r²SCAN gives TbNbO4 (C2/c) an incompressibility of 152 GPa.